First-principles data

Compound & Space group & Theory & Result \\
\hline
Y$_{2}$(CN$_{2}$)$_{3}$ & R$\bar{3}$c, No. 167 & DFT-r2SCAN & mean Bader basin volume (Y) 13.5 Å³; mean Bader basin volume (C) 7.0 Å³; mean Bader basin volume (N) 20.0 Å³ \\
La$_{2}$Pd$_{3}$CuZn$_{4}$ & P$\bar{4}$m2, No. 115 & DFT-r2SCAN & mean Bader basin volume (La) 22.4 Å³; mean Bader basin volume (Pd) 22.5 Å³; mean Bader basin volume (Cu) 16.6 Å³; mean Bader basin volume (Zn) 15.6 Å³ \\
Ca$_{2}$MnAlO$_{5}$ & Ima2, No. 46 & r2SCAN+U & mean Bader basin volume (Ca) 11.6 Å³; mean Bader basin volume (Mn) 7.6 Å³; mean Bader basin volume (Al) 3.6 Å³; mean Bader basin volume (O) 14.6 Å³ \\
CoTiV$_{4}$O$_{12}$ & C2, No. 5 & r2SCAN+U & mean Bader basin volume (Co) 10.1 Å³; mean Bader basin volume (Ti) 6.8 Å³; mean Bader basin volume (V) 7.7 Å³; mean Bader basin volume (O) 15.8 Å³ \\
C10H12IN5O3 & P21 & r2SCAN+rVV10 & mean Bader basin volume (C) 7.4 Å³; mean Bader basin volume (H) 4.9 Å³; mean Bader basin volume (O) 14.9 Å³; mean Bader basin volume (N) 14.8 Å³; mean Bader basin volume (I) 39.7 Å³ \\
Ni$_{3}$GeP & Cm, No. 8 & DFT-r2SCAN & mean Bader basin volume (Ni) 10.8 Å³; mean Bader basin volume (Ge) 14.2 Å³; mean Bader basin volume (P) 13.7 Å³ \\
Zr3RhIr2Zn3 & P-62m & DFT-r2SCAN & mean Bader basin volume (Zr) 13.4 Å³; mean Bader basin volume (Rh) 19.9 Å³; mean Bader basin volume (Ir) 23.6 Å³; mean Bader basin volume (Zn) 14.4 Å³ \\
YAu6Sn & C2/m & DFT-r2SCAN & mean Bader basin volume (Y) 13.7 Å³; mean Bader basin volume (Au) 20.6 Å³; mean Bader basin volume (Sn) 17.6 Å³ \\
La$_{5}$Cu$_{4}$As$_{4}$O$_{4}$Cl$_{2}$ & I4/mmm, No. 139 & DFT-r2SCAN & mean Bader basin volume (La) 19.7 Å³; mean Bader basin volume (Cu) 13.8 Å³; mean Bader basin volume (As) 23.4 Å³; mean Bader basin volume (O) 13.1 Å³; mean Bader basin volume (Cl) 26.9 Å³ \\
FrAuBr2Cl & I4/mmm & r2SCAN+rVV10 & mean Bader basin volume (Fr) 42.7 Å³; mean Bader basin volume (Au) 21.2 Å³; mean Bader basin volume (Br) 33.9 Å³; mean Bader basin volume (Cl) 30.9 Å³ \\
Cu$_{6}$AuGe$_{2}$ & Immm, No. 71 & DFT-r2SCAN & mean Bader basin volume (Cu) 11.8 Å³; mean Bader basin volume (Au) 18.6 Å³; mean Bader basin volume (Ge) 15.4 Å³ \\
MgSiO$_{3}$ post-perovskite & Cmcm, No. 63 & DFT-r2SCAN & mean Bader basin volume (Mg) 4.5 Å³; mean Bader basin volume (Si) 2.5 Å³; mean Bader basin volume (O) 11.2 Å³ \\